| compound | space group | theory | remark | result |
|---|---|---|---|---|
| Cu2AsS3 | Cc | r2SCAN | - | shortest As–S bond length 2.25 angstrom; shortest Cu–S bond length 2.26 angstrom |
| CdHgZn3S5 | R3m | PBEsol | doubtful | average electronic part of the relative permittivity 6.977; long-wavelength index of refraction (isotropic average) 2.642 |